Ga₂O₅Si (space group Cmcm) by GGA-PBEsol => volume 10.1 Å³/atom
AlPd₅Pt₂ (space group Pbam) by r²SCAN => interband ε2 (3 eV) 11, interband ε2 (5 eV) 4.6